First-principles data

Y2IrO6 in P21/c by Boltzmann equation in r2SCAN → relative coherence contribution to the lattice thermal conductivity at 300 K (BTE, r2SCAN) 8.67 %, r2SCAN BTE mode-averaged phonon linewidth normalized by frequency at 300 K 2.71 %
CuMg$_2$AlSe$_4$ in I$\bar{4}$2m by Boltzmann equation in r2SCAN → relative coherence contribution to the lattice thermal conductivity at 300 K (BTE, r2SCAN) 2.42 %, lattice thermal conductivity anisotropy ratio κ$_{max}$/κ$_{min}$ at 300 K (BTE, r2SCAN) 1.04, r2SCAN BTE phonon thermal conductivity κ$_{ph}$ in the direction of poorest heat conduction at 300 K 5.42 W m⁻¹ K⁻¹, r2SCAN BTE mode-averaged phonon linewidth normalized by frequency at 300 K 1.82 %, average κ$_L$ (r2SCAN, 300 K) 5.5 W m⁻¹ K⁻¹
BaY2Te4 in Pnma by Boltzmann equation in r2SCAN → relative coherence contribution to the lattice thermal conductivity at 300 K (BTE, r2SCAN) 10.94 %, lattice thermal conductivity anisotropy ratio κ$_{max}$/κ$_{min}$ at 300 K (BTE, r2SCAN) 2.38, r2SCAN BTE phonon thermal conductivity κ$_{ph}$ in the direction of poorest heat conduction at 300 K 1.06 W m⁻¹ K⁻¹, mode-averaged phonon linewidth normalized by frequency at 300 K with the r2SCAN meta-GGA 1.4 %, lattice thermal conductivity (κ$_{xx}$ + κ$_{yy}$ + κ$_{zz}$)/3 at 300 K (r2SCAN, BTE) 1.62 W m⁻¹ K⁻¹